FrCrSe2 [R-3m] by HSE → electron effective mass 0.33 electron masses
S1 Se1 Te2 W2 [No. 1] by HSE06+D3(BJ) → electron effective mass 0.49 electron masses